Calculated properties

Within r²SCAN, HoTm2YN4 [#10] is found to have a formation energy of -2.1 eV/atom.

Within r²SCAN, Ca3AgGa3 [#12] is found to have a formation energy of -0.5 eV/atom.